First-principles data

## cubic MnCoTe (F4̄3m, #216)
TM results
unit cell volume (Z = 4): 191.3 Å³

## monoclinic Tl₃Bi₂PuSe₆ (C2/m, #12)
r2SCAN+rVV10 results
unit cell volume (24 atoms): 712.3 Å³

## tetragonal ZnNiGeO₄ (P4₁22, #91)
r2SCAN+U results
unit cell volume: 284.2 Å³
number of atoms in the cell: 28

## tetragonal SnS (I4/m, #87)
DFT-PBEsol results
unit cell volume: 458.1 Å³
number of formula units Z: 8

## tetragonal TlSnSbO₆ (P4₂nm, #102)
r2SCAN+rVV10 results
unit cell volume (18 atoms): 226.1 Å³

## hexagonal TiS (P6̄m2, #187)
PET-OMAD-S (machine-learned potential) results
unit cell volume: 28.60 Å³
number of atoms in the cell: 2

## cubic Fe₉S₈ (Fm3̄m, #225)
DFT (r2SCAN) results
unit cell volume: 1151 Å³
number of formula units Z: 4

## tetragonal WRuAl₃ (I4mm, #107)
PET-OMat-S (machine-learned potential) results
unit cell volume (10 atoms): 146.1 Å³
volume per atom: 14.61 Å³

## orthorhombic HfSi₂GeO₈ (Immm, #71)
PET-MAD-S 1.6+D3(BJ) (machine-learned potential) results
unit cell volume: 223.4 Å³
number of atoms in the cell: 24

## Cr2AlC MAX phase (P63/mmc)
MS2 results
unit cell volume: 86.72 Å³
number of formula units Z: 2

## tetragonal ThSbTe (P4/nmm, #129)
DFT (r2SCAN) results
unit cell volume: 181.6 Å³
number of formula units Z: 2

## trigonal TiZrTaSe₆ (P3m1, #156)
rVV10 results
unit cell volume (9 atoms): 213.3 Å³
volume per atom: 23.70 Å³

## Hf8C3N2 (R-3m)
DFT (r2SCAN) results
unit cell volume (hexagonal axes, Z = 3): 574.9 Å³
volume per atom: 14.74 Å³

## In4P3Te (Pm-3m)
TM results
unit cell volume: 179.2 Å³
number of formula units Z: 1
volume per atom: 22.40 Å³

## weissbergite (TlSbS₂) (P1̄, #2)
LAK results
remark: it relaxed far from the starting structure
unit cell volume (Z = 4): 493.3 Å³

## monoclinic W₂Mo₂S₃Te₅ (Pm, #6)
r2SCAN+D3(BJ) results
unit cell volume: 276.2 Å³
number of formula units Z: 1

## triclinic Y₁₆WMo₁₅O₄₈ (P1̄, #2)
r2SCAN+U results
unit cell volume: 989.6 Å³
number of formula units Z: 1

## SrHg2Sb (Cmcm)
DFT (r2SCAN) results
unit cell volume: 452.5 Å³
number of atoms in the cell: 16

## cubic CaV₄Se₈ (F4̄3m, #216)
DFT (r2SCAN) results
unit cell volume (52 atoms): 1193 Å³

## cubic CaMg₃Te₄ (P4̄3m, #215)
PET-OMat-S (machine-learned potential) results
unit cell volume: 295.9 Å³
number of atoms in the cell: 8

## YCl (R-3m)
r2SCAN+rVV10 results
unit cell volume (hexagonal axes, 12 atoms): 332.0 Å³

## monoclinic Ti₂Te₃ (C2/m, #12)
DFT-PBEsol results
unit cell volume: 467.2 Å³
number of formula units Z: 4
volume per atom: 23.36 Å³

## trigonal BaMgAsH (P3m1, #156)
PET-MAD-S 1.6 (machine-learned potential) results
unit cell volume (Z = 1): 90.47 Å³

## orthorhombic Hf₂ZrAlC₄ (Pmmm, #47)
optPBE-vdW results
unit cell volume (Z = 1): 98.38 Å³